First-principles data

bismuth chloride (BiCl3) in #63; HSE06+D3; cell volume 389.9 Å³; number of atoms in the cell 16
Mg3Pd6Ga2Sb in I4/mmm; PBEsol; conventional cell volume 766.1 Å³; number of atoms in the cell 48
intermetallic V5Ru4Ir in #123; r2SCAN; unit-cell volume (Z = 1) 135.4 Å³; volume per atom 13.54 Å³
lanthanum nickel oxide La2Ni2O5 in #84; PBE; unit-cell volume (Z = 2) 240.7 Å³; volume per atom 13.37 Å³
cesium palladium selenide Cs2PdSe2 in #72; r2SCAN+rVV10; unit cell volume 695.8 Å³; number of formula units Z 4; volume per atom 34.79 Å³
Zr2O(AsO4)2 in C2/m; r2SCAN; cell volume V 743.6 Å³; number of formula units Z 4
CaNi4GeP2 in #123; PET-OMat-S (machine-learned potential); unit cell volume 112.2 Å³; number of atoms in the cell 8; volume per atom 14.03 Å³
molybdenum nickel silicide Mo3Ni2Si10 in #139; LAK; conventional cell volume 439.4 Å³; number of atoms in the cell 30; volume per atom 14.65 Å³
intermetallic Y2PtAu in #225; PET-OMAD-S (machine-learned potential); cell volume V (Z = 4) 341.3 Å³; volume per atom 21.33 Å³
B2 MgAg in #221; r2SCAN0; unit cell volume (2 atoms) 36.18 Å³
beta-Mg3As2 in P-3m1; PET-MAD-S 1.6+D3(BJ) (machine-learned potential); unit cell volume (Z = 1) 103.5 Å³
titanium aluminum phosphide Ti3AlP in #63; r2SCAN; unit-cell volume (Z = 4) 334.8 Å³; volume per atom 16.74 Å³
intermetallic Sc5RhPt2 in #55; r2SCAN; volume of the unit cell (Z = 2) 310.7 Å³
indium gold antimonide In4AuSb5 in #44; PBEsol; cell volume V (Z = 2) 667.3 Å³
SrSbP in #129; r2SCAN; volume of the unit cell 175.1 Å³; number of atoms in the cell 6; volume per atom 29.18 Å³
chalcopyrite MgSiAs2 in I-42d; PBEsol; unit cell volume (Z = 4) 374.1 Å³
CdMg3S2Te2 in #6; PBEsol; unit-cell volume (8 atoms) 223.8 Å³; volume per atom 27.98 Å³
intermetallic Ti3TaMn4 in #69; PBEsol; unit-cell volume (64 atoms) 832.9 Å³
Rb2CuRhCl6 in P-3m1; r2SCAN+rVV10; cell volume (Z = 1) 241.1 Å³; volume per atom 24.11 Å³
TaNbC2 in Pmm2; PBEsol; unit cell volume 45.30 Å³; number of formula units Z 1
sodium lithium chloride NaLi3Cl4 in #221; PBEsol; cell volume V 143.3 Å³; number of atoms in the cell 8
iridium lithium nitride IrLi3N in #221; PBE; cell volume V 56.87 Å³; number of atoms in the cell 5; volume per atom 11.37 Å³
MAX-phase Hf2SnN; r2SCAN+rVV10; unit-cell volume 131.6 Å³; number of atoms in the cell 8
Si3F10 in #2; HSE06; cell volume 486.5 Å³; number of formula units Z 2